amorphous Al2O3–P2O5–B2O3 (64 mol% Al2O3, 25 mol% P2O5, 11 mol% B2O3) by r2SCAN+rVV10 (remark: a learned potential made the glass) → harmonic vibrational heat capacity per unit mass at 500 K 1.00 J g⁻¹ K⁻¹, harmonic vibrational heat capacity per unit mass at 600 K 1.07 J g⁻¹ K⁻¹
amorphous C95Si5 (mass density 3.284 g cm⁻³) by r2SCAN+rVV10 (remark: a learned potential made the glass) → harmonic vibrational heat capacity per unit mass at 100 K 0.0574 J g⁻¹ K⁻¹, harmonic vibrational heat capacity per unit mass at 150 K 0.160 J g⁻¹ K⁻¹, harmonic vibrational heat capacity per unit mass at 200 K 0.302 J g⁻¹ K⁻¹, harmonic vibrational heat capacity per unit mass at 250 K 0.465 J g⁻¹ K⁻¹, harmonic vibrational heat capacity per unit mass at room temperature 0.631 J g⁻¹ K⁻¹, harmonic vibrational heat capacity per unit mass at 400 K 0.931 J g⁻¹ K⁻¹
amorphous Zr48La26Si14Ti12 oxide by r2SCAN+rVV10 (remark: a learned potential made the glass) → harmonic vibrational heat capacity per unit mass at 100 K 0.185 J g⁻¹ K⁻¹, harmonic vibrational heat capacity per unit mass at 150 K 0.281 J g⁻¹ K⁻¹, harmonic vibrational heat capacity per unit mass at 200 K 0.354 J g⁻¹ K⁻¹, harmonic vibrational heat capacity per unit mass at 250 K 0.409 J g⁻¹ K⁻¹, harmonic vibrational heat capacity per unit mass at room temperature 0.449 J g⁻¹ K⁻¹, harmonic vibrational heat capacity per unit mass at 400 K 0.501 J g⁻¹ K⁻¹
amorphous Al2O3–HfO2–Y2O3 (30.9 mol% Al2O3, 52.9 mol% HfO2, 16.2 mol% Y2O3) by r2SCAN+rVV10 (remark: a learned potential made the glass) → harmonic vibrational heat capacity per unit mass at 100 K 0.150 J g⁻¹ K⁻¹, harmonic vibrational heat capacity per unit mass at 150 K 0.233 J g⁻¹ K⁻¹, harmonic vibrational heat capacity per unit mass at 200 K 0.302 J g⁻¹ K⁻¹, harmonic vibrational heat capacity per unit mass at 250 K 0.355 J g⁻¹ K⁻¹, harmonic vibrational heat capacity per unit mass at room temperature 0.396 J g⁻¹ K⁻¹, harmonic vibrational heat capacity per unit mass at 400 K 0.448 J g⁻¹ K⁻¹
amorphous Ge29Si18Se53 by r2SCAN+rVV10 (remark: a learned potential made the glass) → harmonic vibrational heat capacity per unit mass at 500 K 0.355 J g⁻¹ K⁻¹, harmonic vibrational heat capacity per unit mass at 600 K 0.359 J g⁻¹ K⁻¹
amorphous SiO2–B2O3–P2O5 (80.2 mol% SiO2, 16.8 mol% B2O3, 3 mol% P2O5) by r2SCAN+rVV10 (remark: a learned potential made the glass) → harmonic vibrational heat capacity per unit mass at 500 K 1.02 J g⁻¹ K⁻¹, harmonic vibrational heat capacity per unit mass at 600 K 1.09 J g⁻¹ K⁻¹
amorphous In2O3–SiO2 (60 mol% In2O3, 40 mol% SiO2) by r2SCAN+rVV10 (remark: a learned potential made the glass) → harmonic vibrational heat capacity per unit mass at 100 K 0.178 J g⁻¹ K⁻¹, harmonic vibrational heat capacity per unit mass at 150 K 0.259 J g⁻¹ K⁻¹, harmonic vibrational heat capacity per unit mass at 200 K 0.321 J g⁻¹ K⁻¹, harmonic vibrational heat capacity per unit mass at 250 K 0.368 J g⁻¹ K⁻¹, harmonic vibrational heat capacity per unit mass at room temperature 0.404 J g⁻¹ K⁻¹, harmonic vibrational heat capacity per unit mass at 400 K 0.452 J g⁻¹ K⁻¹
amorphous Si86Ca8B6 oxynitride with 35% N by r2SCAN+rVV10 (remark: a learned potential made the glass) → harmonic vibrational heat capacity per unit mass at 500 K 0.963 J g⁻¹ K⁻¹, harmonic vibrational heat capacity per unit mass at 600 K 1.03 J g⁻¹ K⁻¹
amorphous HfO2–Y2O3–TiO2 (80 mol% HfO2, 8.1 mol% Y2O3, 11.9 mol% TiO2) by r2SCAN+rVV10 (remark: a learned potential made the glass) → harmonic vibrational heat capacity per unit mass at 500 K 0.359 J g⁻¹ K⁻¹, harmonic vibrational heat capacity per unit mass at 600 K 0.371 J g⁻¹ K⁻¹
amorphous P5Se68S27 by r2SCAN+rVV10 (remark: a learned potential made the glass) → harmonic vibrational heat capacity per unit mass at 100 K 0.255 J g⁻¹ K⁻¹, harmonic vibrational heat capacity per unit mass at 150 K 0.305 J g⁻¹ K⁻¹, harmonic vibrational heat capacity per unit mass at 200 K 0.334 J g⁻¹ K⁻¹, harmonic vibrational heat capacity per unit mass at 250 K 0.351 J g⁻¹ K⁻¹, harmonic vibrational heat capacity per unit mass at room temperature 0.361 J g⁻¹ K⁻¹, harmonic vibrational heat capacity per unit mass at 400 K 0.373 J g⁻¹ K⁻¹
amorphous Co77Ta12B11 by r²SCAN (remark: a learned potential made the glass) → harmonic vibrational heat capacity per unit mass at 100 K 0.189 J g⁻¹ K⁻¹, harmonic vibrational heat capacity per unit mass at 150 K 0.255 J g⁻¹ K⁻¹, harmonic vibrational heat capacity per unit mass at 200 K 0.292 J g⁻¹ K⁻¹, harmonic vibrational heat capacity per unit mass at 250 K 0.313 J g⁻¹ K⁻¹, harmonic vibrational heat capacity per unit mass at room temperature 0.327 J g⁻¹ K⁻¹, harmonic vibrational heat capacity per unit mass at 400 K 0.342 J g⁻¹ K⁻¹
amorphous SiON0.67 by r2SCAN+rVV10 (remark: a learned potential made the glass) → harmonic vibrational heat capacity per unit mass at 100 K 0.204 J g⁻¹ K⁻¹, harmonic vibrational heat capacity per unit mass at 150 K 0.356 J g⁻¹ K⁻¹, harmonic vibrational heat capacity per unit mass at 200 K 0.491 J g⁻¹ K⁻¹, harmonic vibrational heat capacity per unit mass at 250 K 0.609 J g⁻¹ K⁻¹, harmonic vibrational heat capacity per unit mass at room temperature 0.708 J g⁻¹ K⁻¹, harmonic vibrational heat capacity per unit mass at 400 K 0.860 J g⁻¹ K⁻¹
amorphous Ge18As41Te41 (at.%) by r2SCAN+rVV10 (remark: a learned potential made the glass) → harmonic vibrational heat capacity per unit mass at 500 K 0.256 J g⁻¹ K⁻¹, harmonic vibrational heat capacity per unit mass at 600 K 0.257 J g⁻¹ K⁻¹
amorphous Si0.93Al0.07O0.12N1.23 by r2SCAN+rVV10 (remark: a learned potential made the glass) → harmonic vibrational heat capacity per unit mass at 500 K 0.957 J g⁻¹ K⁻¹, harmonic vibrational heat capacity per unit mass at 600 K 1.03 J g⁻¹ K⁻¹
amorphous Hf37Ta31Al25Zr7 oxide by r2SCAN+rVV10 (remark: a learned potential made the glass) → harmonic vibrational heat capacity per unit mass at 100 K 0.132 J g⁻¹ K⁻¹, harmonic vibrational heat capacity per unit mass at 150 K 0.199 J g⁻¹ K⁻¹, harmonic vibrational heat capacity per unit mass at 200 K 0.253 J g⁻¹ K⁻¹, harmonic vibrational heat capacity per unit mass at 250 K 0.295 J g⁻¹ K⁻¹, harmonic vibrational heat capacity per unit mass at room temperature 0.327 J g⁻¹ K⁻¹, harmonic vibrational heat capacity per unit mass at 400 K 0.369 J g⁻¹ K⁻¹
amorphous SnO2–ZnO–Ga2O3–Al2O3 (64.4 mol% SnO2, 22.6 mol% ZnO, 7.9 mol% Ga2O3, 5.1 mol% Al2O3) by r2SCAN+rVV10 (remark: a learned potential made the glass) → harmonic vibrational heat capacity per unit mass at 500 K 0.495 J g⁻¹ K⁻¹, harmonic vibrational heat capacity per unit mass at 600 K 0.512 J g⁻¹ K⁻¹
amorphous Ge42Si14Te27Se17 (at.%) by r2SCAN+rVV10 (remark: a learned potential made the glass) → harmonic vibrational heat capacity per unit mass at 100 K 0.200 J g⁻¹ K⁻¹, harmonic vibrational heat capacity per unit mass at 150 K 0.241 J g⁻¹ K⁻¹, harmonic vibrational heat capacity per unit mass at 200 K 0.263 J g⁻¹ K⁻¹, harmonic vibrational heat capacity per unit mass at 250 K 0.275 J g⁻¹ K⁻¹, harmonic vibrational heat capacity per unit mass at room temperature 0.283 J g⁻¹ K⁻¹, harmonic vibrational heat capacity per unit mass at 400 K 0.291 J g⁻¹ K⁻¹
amorphous Ga30Si11Te59 (at.%) by r2SCAN+rVV10 (remark: a learned potential made the glass) → harmonic vibrational heat capacity per unit mass at 100 K 0.181 J g⁻¹ K⁻¹, harmonic vibrational heat capacity per unit mass at 150 K 0.211 J g⁻¹ K⁻¹, harmonic vibrational heat capacity per unit mass at 200 K 0.226 J g⁻¹ K⁻¹, harmonic vibrational heat capacity per unit mass at 250 K 0.234 J g⁻¹ K⁻¹, harmonic vibrational heat capacity per unit mass at room temperature 0.239 J g⁻¹ K⁻¹, harmonic vibrational heat capacity per unit mass at 400 K 0.244 J g⁻¹ K⁻¹
amorphous Si0.8B0.2O1.16N0.5 by r2SCAN+rVV10 (remark: a learned potential made the glass) → harmonic vibrational heat capacity per unit mass at 100 K 0.230 J g⁻¹ K⁻¹, harmonic vibrational heat capacity per unit mass at 150 K 0.383 J g⁻¹ K⁻¹, harmonic vibrational heat capacity per unit mass at 200 K 0.518 J g⁻¹ K⁻¹, harmonic vibrational heat capacity per unit mass at 250 K 0.636 J g⁻¹ K⁻¹, harmonic vibrational heat capacity per unit mass at room temperature 0.738 J g⁻¹ K⁻¹, harmonic vibrational heat capacity per unit mass at 400 K 0.895 J g⁻¹ K⁻¹
amorphous SiO2–Al2O3–ZrO2 (76.7 mol% SiO2, 11.1 mol% Al2O3, 12.2 mol% ZrO2) by r2SCAN+rVV10 (remark: a learned potential made the glass) → harmonic vibrational heat capacity per unit mass at 500 K 0.888 J g⁻¹ K⁻¹, harmonic vibrational heat capacity per unit mass at 600 K 0.942 J g⁻¹ K⁻¹
amorphous Ni54Si27Zr19 by r²SCAN (remark: a learned potential made the glass) → harmonic vibrational heat capacity per unit mass at 100 K 0.228 J g⁻¹ K⁻¹, harmonic vibrational heat capacity per unit mass at 150 K 0.310 J g⁻¹ K⁻¹, harmonic vibrational heat capacity per unit mass at 200 K 0.355 J g⁻¹ K⁻¹, harmonic vibrational heat capacity per unit mass at 250 K 0.381 J g⁻¹ K⁻¹, harmonic vibrational heat capacity per unit mass at room temperature 0.398 J g⁻¹ K⁻¹, harmonic vibrational heat capacity per unit mass at 400 K 0.415 J g⁻¹ K⁻¹
amorphous Zr54Ni46 by r²SCAN (remark: a learned potential made the glass) → harmonic vibrational heat capacity per unit mass at 100 K 0.224 J g⁻¹ K⁻¹, harmonic vibrational heat capacity per unit mass at 150 K 0.273 J g⁻¹ K⁻¹, harmonic vibrational heat capacity per unit mass at 200 K 0.294 J g⁻¹ K⁻¹, harmonic vibrational heat capacity per unit mass at 250 K 0.305 J g⁻¹ K⁻¹, harmonic vibrational heat capacity per unit mass at room temperature 0.312 J g⁻¹ K⁻¹, harmonic vibrational heat capacity per unit mass at 400 K 0.318 J g⁻¹ K⁻¹
amorphous Hf0.53La0.38Zr0.09O0.98N0.55 by r2SCAN+rVV10 (remark: a learned potential made the glass) → harmonic vibrational heat capacity per unit mass at 100 K 0.132 J g⁻¹ K⁻¹, harmonic vibrational heat capacity per unit mass at 150 K 0.187 J g⁻¹ K⁻¹, harmonic vibrational heat capacity per unit mass at 200 K 0.229 J g⁻¹ K⁻¹, harmonic vibrational heat capacity per unit mass at 250 K 0.259 J g⁻¹ K⁻¹, harmonic vibrational heat capacity per unit mass at room temperature 0.280 J g⁻¹ K⁻¹, harmonic vibrational heat capacity per unit mass at 400 K 0.307 J g⁻¹ K⁻¹
amorphous HfO2–Y2O3 (94.2 mol% HfO2, 5.8 mol% Y2O3) by r2SCAN+rVV10 (remark: a learned potential made the glass) → harmonic vibrational heat capacity per unit mass at 500 K 0.329 J g⁻¹ K⁻¹, harmonic vibrational heat capacity per unit mass at 600 K 0.340 J g⁻¹ K⁻¹
amorphous Hf60La40 oxide by r2SCAN+rVV10 (remark: a learned potential made the glass) → harmonic vibrational heat capacity per unit mass at 100 K 0.135 J g⁻¹ K⁻¹, harmonic vibrational heat capacity per unit mass at 150 K 0.193 J g⁻¹ K⁻¹, harmonic vibrational heat capacity per unit mass at 200 K 0.237 J g⁻¹ K⁻¹, harmonic vibrational heat capacity per unit mass at 250 K 0.268 J g⁻¹ K⁻¹, harmonic vibrational heat capacity per unit mass at room temperature 0.290 J g⁻¹ K⁻¹, harmonic vibrational heat capacity per unit mass at 400 K 0.317 J g⁻¹ K⁻¹
amorphous Fe82P18 (at.%) by r²SCAN (remark: a learned potential made the glass; some cells are partly ordered) → harmonic vibrational heat capacity per unit mass at 500 K 0.468 J g⁻¹ K⁻¹, harmonic vibrational heat capacity per unit mass at 600 K 0.473 J g⁻¹ K⁻¹
amorphous Sb27S73 (at.%) by r2SCAN+rVV10 (remark: a learned potential made the glass) → harmonic vibrational heat capacity per unit mass at 500 K 0.427 J g⁻¹ K⁻¹, harmonic vibrational heat capacity per unit mass at 600 K 0.432 J g⁻¹ K⁻¹
amorphous Ga30As21Se49 by r2SCAN+rVV10 (remark: a learned potential made the glass) → harmonic vibrational heat capacity per unit mass at 500 K 0.324 J g⁻¹ K⁻¹, harmonic vibrational heat capacity per unit mass at 600 K 0.326 J g⁻¹ K⁻¹
amorphous SiO2–B2O3 (78 mol% SiO2, 22 mol% B2O3) by r2SCAN+rVV10 (remark: a learned potential made the glass) → harmonic vibrational heat capacity per unit mass at 500 K 1.04 J g⁻¹ K⁻¹, harmonic vibrational heat capacity per unit mass at 600 K 1.12 J g⁻¹ K⁻¹
amorphous Fe67Y18B15 (at.%) by r²SCAN (remark: a learned potential made the glass) → harmonic vibrational heat capacity per unit mass at 100 K 0.239 J g⁻¹ K⁻¹, harmonic vibrational heat capacity per unit mass at 150 K 0.317 J g⁻¹ K⁻¹, harmonic vibrational heat capacity per unit mass at 200 K 0.361 J g⁻¹ K⁻¹, harmonic vibrational heat capacity per unit mass at 250 K 0.388 J g⁻¹ K⁻¹, harmonic vibrational heat capacity per unit mass at room temperature 0.405 J g⁻¹ K⁻¹, harmonic vibrational heat capacity per unit mass at 400 K 0.425 J g⁻¹ K⁻¹
amorphous Si59Al41 oxynitride with 49% N by r2SCAN+rVV10 (remark: a learned potential made the glass) → harmonic vibrational heat capacity per unit mass at 100 K 0.204 J g⁻¹ K⁻¹, harmonic vibrational heat capacity per unit mass at 150 K 0.363 J g⁻¹ K⁻¹, harmonic vibrational heat capacity per unit mass at 200 K 0.506 J g⁻¹ K⁻¹, harmonic vibrational heat capacity per unit mass at 250 K 0.629 J g⁻¹ K⁻¹, harmonic vibrational heat capacity per unit mass at room temperature 0.731 J g⁻¹ K⁻¹, harmonic vibrational heat capacity per unit mass at 400 K 0.882 J g⁻¹ K⁻¹
amorphous As30Te59Se11 by r2SCAN+rVV10 (remark: a learned potential made the glass) → harmonic vibrational heat capacity per unit mass at 500 K 0.232 J g⁻¹ K⁻¹, harmonic vibrational heat capacity per unit mass at 600 K 0.232 J g⁻¹ K⁻¹